DFT results

formula, space group, case, experiment, functional, remark, surface energy [J/m2]
wurtz-stannite Li2CdSnS4, -, (120) face, -, r²SCAN, -, 0.3
La5Ag4, #12, "(010) face, film 4.0 angstroms in thickness", -, PET-OMat-S (machine-learned potential), -, 0.7
CsTa3O6, P63/mcm, (0001) surface, -, r²SCAN, -, 0.3
CdMnGeO4, #74, (013) face, -, r2SCAN+U+rVV10, may be polar, 1.3
InP, -, (100) face, "InP (F-43m): surface energy = 0.86 J/m² ((110) face, fracture surface energy)", r²SCAN, -, 1.0
Cu2Al2Te3S, #5, (110) face, -, r2SCAN+rVV10, -, 0.5
β-Ta, #136, (100) face, Ta (Im-3m): mean surface energy = 2.5 J/m² (at the melting point), r²SCAN, -, 2.9
Zr7Pt10, #64, (112) face, -, r²SCAN, -, 1.9